tetragonal Sr2ZnMoO6, Mn dopant on a Zn site, under the most favorable growth conditions for the defect by r²SCAN with HSE06 band edges -> defect formation enthalpy with the Fermi energy at midgap -2.24 eV
ZrVSb in I4/mmm by r2SCAN -> single-crystal elastic constant C11 154 GPa, single-crystal elastic constant C12 100 GPa, single-crystal elastic constant C13 95.2 GPa, single-crystal elastic constant C33 157 GPa, single-crystal elastic constant C44 37.4 GPa, single-crystal elastic constant C66 120 GPa
CaNiP2O7 in P-1, no. 2, (101) face, O-terminated, with Ni beneath by r²SCAN+U -> computed energy gap at the surface 3.54 eV
RbHoTe2 in R-3m, no. 166 by r²SCAN+rVV10 -> mean energy of the filled tellurium 5p states measured from the valence band edge -1.74 eV
Sr3Zn2Ga4 in C2/m, no. 12 by r2SCAN -> formation enthalpy -0.47 eV atom⁻¹
BaLa2Ag2Sn2 in R-3m, no. 166 by r2SCAN -> magnitude of the La quadrupole coupling constant 6.40 MHz, frequency of the uppermost La NQR line 1.37 MHz, V_zz(Ag) 1.40 ×10²¹ V/m², EFG asymmetry parameter η at the Ag site 0.00, V_zz(Sn) -8.94 ×10²¹ V/m², EFG asymmetry parameter η at the Sn site 0.00
wolframite-type ScNbO4 in P2/c, no. 13, neutral Nb vacancy defect, Nb-rich conditions by r2SCAN -> E_f 15.09 eV
InxAl1−xSb (x = 0.75)/InxGa1−xSb (x = 0.875), pseudomorphic on InSb(001) by HSE06 + spin-orbit coupling (remark: a layer has next to no gap) -> ΔE_c (In0.875Ga0.125Sb relative to In0.75Al0.25Sb) -0.322 eV, ΔE_v (In0.75Al0.25Sb relative to In0.875Ga0.125Sb) -0.089 eV, computed E_g(In0.75Al0.25Sb) 0.387 eV, computed E_g(In0.875Ga0.125Sb) -0.024 eV
TaMoZn4 in F-43m, no. 216 by r2SCAN -> shear modulus G 110 GPa, modulus of elasticity in tension 274 GPa, Poisson coefficient 0.24, ρ 10.6 g/cm³, bulk modulus 178 GPa, universal elastic anisotropy index 0.02
TiW in Cmmm, no. 65 by r2SCAN -> formation enthalpy 0.02 eV atom⁻¹
Na5V7O14 in P1, no. 1 by r²SCAN+U -> magnetic polarization J 0.48 T
Cu2MnHfS4 in Pc, no. 7 by r²SCAN+rVV10 -> ρ 5.63 g/cm³, cohesion energy 4.87 eV atom⁻¹
Cs2VPoSe2 in C2/m, no. 12 by r²SCAN+rVV10 -> avg. Bader vol. (Cs) 40.5 Å^3, avg. Bader vol. (V) 12.2 Å^3, avg. Bader vol. (Po) 58.6 Å^3, avg. Bader vol. (Se) 42.1 Å^3
ZrCr2CP in Cmcm, no. 63 by r2SCAN -> net spin moment 0.14 μB per atom
Ta3Mn8Mg in P3m1 by MACE-MPA-0 (machine-learned potential) -> C44 54.79 GPa, isotropic Poisson ratio (VRH) 0.356, longitudinal wave speed c_L in a polycrystal 5.036 km s⁻¹, polycrystalline transverse sound velocity 2.380 km s⁻¹, Debye temperature (elastic) 338.2 K
Re3B in Cmcm, no. 63 by BEEF-vdW -> formation enthalpy -0.21 eV atom⁻¹
Cs2HgF4 in I4/mmm, holes by r²SCAN + spin-orbit coupling -> thermoelectric power (TEP) at 900 K with doping of 1e+18 per cubic centimetre 800 μV/K, thermoelectric power (TEP) at 900 K with doping of 1e+19 per cubic centimetre 602 μV/K, thermoelectric power (TEP) at 900 K with doping of 1e+20 per cubic centimetre 406 μV/K, thermoelectric power (TEP) at 900 K with doping of 1e+21 per cubic centimetre 219 μV/K
PbTiO3 in P21/m, no. 11, (100) face, Pb-terminated, with O beneath, from the bulk band edges by r2SCAN -> surface EA 1.91 eV
IrPTe in P21/c, no. 14 by r²SCAN + spin-orbit coupling -> valence-band spin splitting Δ_v 0.00 meV, linear spin-splitting coefficient for holes 0.00 eV Å, conduction-electron spin splitting 0.00 meV, conduction-band spin-splitting coefficient α 0.00 eV Å
KAu3In4 in C2/m, spin-orbit: if heavy by Eliashberg theory (on r²SCAN's linear response, with PBEsol's spin-orbit correction) -> ξ_clean (r²SCAN, incl. spin-orbit coupling correction, if any) 387 nm, product λ⟨ω²⟩ of EPC constant and mean square phonon frequency in r2SCAN, with any SOC correction 44 meV²
HfTaGe in Pnma, no. 62 by r2SCAN -> plasma energy 3.28 eV, root-mean-square Fermi velocity 4.08 ×10⁵ m/s, ρ·λ 19.8 ×10⁻¹⁶ Ω m², minimum unscreened plasma frequency 2.58 eV, maximum plasma frequency 4.01 eV, product of bulk resistivity and mean free path (ρ_0λ) along the optimal axis 13.2 ×10⁻¹⁶ Ω m²
Zr2Pd2Bi in P4/mbm by r2SCAN -> mean net atomic charge of Zr from Bader analysis 1.63 e, mean net atomic charge of Pd from Bader analysis -1.38 e, mean net atomic charge of Bi from Bader analysis -0.49 e
MgV2O6 in C2/m, no. 12, W dopant on a vanadium site by r²SCAN, against HSE06's band edges -> donor ionization energy ΔE_D from the conduction band edge 0.99 eV, deepest defect transition level, from the nearer of the VBM and CBM 0.99 eV, defect luminescence band maximum 2.31 eV, classical carrier capture barrier ΔE_b 1.45 eV
CaSn2S4 in Pnma, no. 62 by r²SCAN+rVV10 shifted to the HSE06 gap -> n(0) 2.53, ε_∞ 6.38, real part of the complex refractive index at 589 nm 2.88, long-wavelength Δn 0.116, birefringence at 589 nm 0.128, direct optical absorption onset E_onset at 1 μm⁻¹ 2.21 eV